DFT results

Calculations on Nb14WMn (P4/mmm) with DFT-r2SCAN yield a magnetization M of 0.00 Bohr magnetons per atom. Calculations on Ca2TbMgMn3As3O3 (P4/nmm) with DFT-r2SCAN (remark: 4f moments left out) yield a magnetization M of 0.00 Bohr magnetons per atom. Calculations on Cl2F4K2W (C2/m) with r²SCAN+U yield a magnetization M of 0.00 Bohr magnetons per atom. Calculations on SrV3Si2 (Cmcm) with DFT-r2SCAN yield a magnetization M of 0.00 Bohr magnetons per atom. With r²SCANh, we obtain for O32RaSc16Zn7 (P-43m) a magnetization M of 0.00 Bohr magnetons per atom. Calculations on Ag3CrF8 (C222) with r²SCAN+U yield a magnetization M of 0.00 Bohr magnetons per atom. Calculations on MoNi4P (Pmma) with DFT-r2SCAN (remark: the magnetic order is undecided) yield a magnetization M of 0.14 Bohr magnetons per atom. With AM05, we obtain for Ni4PdPt3 (Pmm2) a magnetization M of 0.48 Bohr magnetons per atom. With DFT-r2SCAN, we obtain for Cu3Pt (Pm-3m) a magnetization M of 0.00 Bohr magnetons per atom. Calculations on Li2S6UY2 (C2/m) with DFT-r2SCAN yield a magnetization M of 0.00 Bohr magnetons per atom. With r²SCAN+U, we obtain for EuO4PrTi (Cc) (remark: 4f moments left out) a magnetization M of 1.14 Bohr magnetons per atom. Calculations on BaBi2O16W4 (C2/c) with r²SCAN+rVV10 yield a magnetization M of 0.00 Bohr magnetons per atom. Calculations on RbLiCoSe2 (I-4m2) with PBEsol+SOC (remark: not the ground state) yield a magnetization M of 0.54 Bohr magnetons per atom. With DFT-r2SCAN, we obtain for CeN (Fm-3m) a magnetization M of 0.34 Bohr magnetons per atom. Calculations on F6In2NaV (R-3m) with r²SCAN+U yield a magnetization M of 0.20 Bohr magnetons per atom. Calculations on Co16Ge7Hf6 (Fm-3m) with DFT-r2SCAN yield a magnetization M of 0.00 Bohr magnetons per atom. With DFT-r2SCAN, we obtain for Ni4ScSi3 (Cmcm) a magnetization M of 0.00 Bohr magnetons per atom. Calculations on Dy2PbPd2 (P4/mbm) with DFT-r2SCAN (remark: 4f moments left out) yield a magnetization M of 0.00 Bohr magnetons per atom. With DFT-r2SCAN, we obtain for Mn4SnY (F-43m) a magnetization M of 0.00 Bohr magnetons per atom. With r²SCAN+U, we obtain for Li4Ni3O16Sb2Sn3 (Cm) a magnetization M of 0.00 Bohr magnetons per atom. With DFT-PBEsol, we obtain for AsCe2Cl2I (P4mm) (ε_[001] = +3%, uniaxial) a magnetization M of 0.30 Bohr magnetons per atom. Calculations on Rb2Sn2O3 (I213) with DFT-r2SCAN yield a magnetization M of 0.00 Bohr magnetons per atom. With r²SCAN+U, we obtain for Ba4CoO10Ti2 (Cmce) a magnetization M of 0.06 Bohr magnetons per atom. Calculations on CuMgO7P2 (P21/c) with DFT-r2SCAN yield a magnetization M of 0.00 Bohr magnetons per atom.